First-principles data

DFT (r2SCAN) predicts that YMgZn2Ga2 [P-3m1] has an unscreened Drude plasma energy of 5.32 eV, a lowest unscreened intraband plasma energy over electric-field directions of 4.95 eV, a lowest bulk plasmon energy of 13.68 eV, an α_s (opaque sample) of 41 %, a visible light transmittance of a 10 nm film of 17 % and an energy width ΔE of the hyperbolic window of 0.00 eV. rev-vdW-DF2 gives Sr2In2S5 [P-3m1] a volume of 27.2 A^3/atom.